First-principles data

r2SCAN+rVV10 gives BiSn4Te3 (bismuth tin telluride) in No. 139 a shear modulus μ of 23 GPa and a tensile modulus of 59 GPa.
r2SCAN+rVV10 predicts that C20H30N10P2PtS2 in P-1 has an elastic modulus c45 of -0.7 GPa, an elastic modulus c46 of -2.6 GPa and an elastic modulus c56 of 0.0 GPa.
r2SCAN+rVV10 gives orthorhombic GeS (100) on tetragonal AgAlSe2 (110) a work of interfacial separation of 0.29 J m⁻², a shortest distance across the interface of 2.66 angstrom and an interface dipole (ID) of -0.34 eV.
r2SCAN predicts that SrPdF6 (strontium palladium fluoride) in No. 225 (remark: without LO-TO splitting) has a maximum zone-center phonon frequency (no LO-TO splitting) of 620 1/cm.
r2SCAN gives Zr4Ru5Sn intermetallic in No. 123 a mean imaginary part of the interband dielectric function from 800 to 2500 nm of 33.
the study of a defect (r2SCAN, against HSE06's band edges) gives platinum on the gallium site in CuGaSeS in No. 24 an E_f(defect) at E_F = (E_V + E_C)/2 for the most favorable chemical potentials of 1.38 eV.
AMSET (on r2SCAN's bands) gives SrCuScTe3 in Cmcm a μ_e in the photodiode of 24.8 cm2/V·s and a hole mobility in the photodiode of 69.6 cm2/V·s.
r2SCAN gives Si2BP(110) in No. 122 a surface energy per unit area of 1.9 J m⁻².
r2SCAN predicts that HfTiNbPt intermetallic in No. 99 has a 450 nm reflectance of 51 %, a 550 nm reflectance of 61 %, a 633 nm reflectance of 64 % and a 650 nm reflectance of 64 %.
r2SCAN+U shifted to the HSE06 gap gives KNaCoO3 (potassium sodium cobalt oxide) in No. 15 a calculated absorption onset relative to the band gap of 0.05 eV, a direct absorption onset at α = 10 μm⁻¹ of 2.59 eV, an α at 589 nm (direct transitions only) of 0.00 per μm and a η_max of an ideal 0.5 μm thick solar cell (direct transitions only) of 15.1 %.
r2SCAN gives cobalt digermanide in No. 58 (remark: metallic, and in good metals electrons carry most of the heat) a Wiedemann–Franz estimate of κ_e at T = 300 K of 25 W/(m K), a bulk-to-shear modulus ratio of 1.81, a v_l of 5.10 km/s, a transverse speed of sound of 2.88 km/s, a mean sound velocity v_m of 3.20 km/s, a Debye characteristic temperature of 383 K and a minimal lattice thermal conductivity (k_min) of 0.98 W/(m K).
PBEsol gives barium metavanadate in No. 12 a calculated bandgap energy of 2.8 eV.